We ran r²SCAN+rVV10 on NaLuSe2 (space group R-3m) and found that its energy separation between the two highest valence bands is 0.00 eV.
We ran r²SCAN+rVV10 on C14H10ClNO2 (space group Cc) and found that its energy separation between the two highest valence bands is 0.00 eV.
We ran r2SCAN on Ra2PrNbO6 (space group C2/m) and found that its energy separation between the two highest valence bands is 0.00 eV.
When C9H14N2O6 (space group P21) is calculated with r²SCAN+rVV10, the energy separation between the two highest valence bands is 0.04 eV.